Calculated properties

* GdZr$_{6}$WO$_{16}$ [I422, tetragonal]: r2SCAN conventional cell volume (48 atoms) 544.3 Å³, volume per atom 11.34 Å³
* Au$_{2}$GaAlO$_{4}$ [P-6m2, hexagonal]: vdW-DF-cx unit cell volume (16 atoms) 185.5 Å³, volume per atom 11.59 Å³
* Zr3PbO8 [P-43m]: PBEsol unit cell volume 136.9 Å³, number of formula units Z 1
* Mg2CdZnO4 [I-42m]: PBEsol cell volume V 204.6 Å³, number of formula units Z 2
* Fe$_{5}$Pt$_{4}$Pd [P4/mmm, tetragonal]: r2SCAN cell volume V 138.7 Å³, number of formula units Z 1, volume per atom 13.87 Å³
* Rb2GeBr6 [Fm-3m]: r2SCAN+rVV10 volume of the unit cell 1119 Å³, number of formula units Z 4
* 2H-SiC [P63mc]: rSCAN cell volume V (Z = 2) 41.39 Å³
* Mo$_{4}$Ir$_{3}$Pt [Cmm2, orthorhombic]: optB86b-vdW conventional cell volume 237.7 Å³, number of formula units Z 2
* MgTiO$_{3}$ [P4mm, tetragonal]: SevenNet-l3i5 (machine-learned potential) conventional cell volume (5 atoms) 64.40 Å³, volume per atom 12.88 Å³
* In3NiAl3Ge2 [P-62m]: PBEsol unit-cell volume 166.2 Å³, number of formula units Z 1, volume per atom 18.47 Å³
* HfWC [P3m1, trigonal]: WC unit cell volume (Z = 1) 41.59 Å³, volume per atom 13.86 Å³
* ZrBiSe [Immm, orthorhombic]: MS-PBEl volume of the unit cell (12 atoms) 298.9 Å³
* Cu3Au-type Pt$_{3}$Sn: r2SCAN+rVV10 volume of the unit cell (Z = 1) 64.44 Å³
* V$_{5}$Ni [P2/m, monoclinic]: BEEF-vdW volume of the conventional unit cell (Z = 1) 77.97 Å³
* SrMg$_{2}$P$_{2}$ [P-3m1, trigonal]: PBEsol cell volume V (5 atoms) 113.6 Å³
* Sr2InTaO6 [C2/m]: MACE-MPA-0 (machine-learned potential) unit cell volume 278.2 Å³, number of formula units Z 2
* WC-type ZrSe: LDA unit cell volume (2 atoms) 38.15 Å³
* ZnAl$_{2}$Se$_{4}$ [P-42m, tetragonal]: PBEsol+U volume of the unit cell 163.8 Å³, number of formula units Z 1, volume per atom 23.41 Å³
* TlLaCo$_{2}$O$_{6}$ [P2$_{1}$, monoclinic]: r2SCAN+U volume of the conventional unit cell 225.0 Å³, number of formula units Z 2
* Cu$_{2}$Ga$_{2}$Se$_{3}$S [C2, monoclinic]: PBEsol volume of the conventional unit cell 329.9 Å³, number of formula units Z 2
* CsNaLiSb [P2$_{1}$/m, monoclinic]: r2SCAN+rVV10 unit-cell volume 273.8 Å³, number of atoms in the cell 8, volume per atom 34.23 Å³
* Sb [Im-3m]: PBEsol conventional cell volume 51.82 Å³, number of atoms in the cell 2, volume per atom 25.91 Å³
* IrCoNi2Si8 [P4mm]: GFN1-xTB (tight binding) conventional cell volume (12 atoms) 179.2 Å³
* montroydite (HgO): r2SCAN+U volume of the conventional unit cell (8 atoms) 133.9 Å³